[r2SCAN+rVV10] amorphous Hf₀.₆Mg₀.₂₃Ti₀.₁₂Si₀.₀₅O₁.₇₇ (remark: a learned potential made the glass): mass density (ρ) = 7.44 g/cm3
[GGA-PBEsol] NaLiBe₂Sb₂ [P-3m1, trigonal], +3.6% uniaxial strain along [11-20]: average strain perpendicular to the loading direction = -0.856 %
[vdW-DF2] K2ZnSnSeTe3 [Cm]: ΔEf = -0.68 eV/atom
[r2SCAN meta-GGA] Zr2CN [R-3m]: maximum phonon energy = 79 meV
[r2SCAN+rVV10] SnSb2F8 [C2/m]: calculated density = 4.73 g/cm3
[GGA-PBEsol] Pt₂In [P6₃/mmc, hexagonal]: mean atomic volume = 16.6 Å3/atom
[r2SCAN meta-GGA] Rh₂PdGa₂ [P4/mbm, tetragonal]: shortest Rh–Ga bond length = 2.48 Å, shortest Pd–Ga bond length = 2.68 Å
[HSE06 hybrid DFT] CsPb₂GaF₈ [P-1, triclinic]: calculated direct band gap = 5.72 eV, calculated electronic band gap Eg with SOC included = 5.40 eV, calculated direct gap Eg,dir with spin-orbit coupling included = 5.40 eV
[r2SCAN meta-GGA] VAl₂.₂₅Pt₀.₇₅ [I4/mmm, tetragonal], random substitutional alloy: mean atomic volume = 14.7 Å3/atom
[r2SCAN meta-GGA] K₄Ca₄Bi₃As [I4mm, tetragonal]: calculated band gap = 1.48 eV
[DD-RSH-CAM] TeSe5 [C2], Te vacancy (remark: From another starting structure this defect rearranged the whole cell, so a lower form exists, its energies are upper limits, and its levels may be wrong): trap level Et − Ev (+2/+1) = 0.12 eV, trap depth Ec − Et (+2/+1) = 1.23 eV, trap level Et − Ev (+1/0) = 0.44 eV, donor ionization energy (+1/0) = 0.91 eV, acceptor ionization energy (0/−1) = 0.45 eV, trap depth Ec − Et (0/−1) = 0.89 eV
[r2SCAN meta-GGA] ThCN [C2/m, monoclinic]: max. phonon frequency = 1896 cm^-1, average phonon wavenumber = 364 cm^-1, θD (from mean phonon frequency) = 698 K, widest gap in the phonon density of states = 1281 cm^-1, phonon zero-point energy EZP = 67.7 meV/atom, heat capacity per unit mass at constant volume and 298 K = 0.231 J/g·K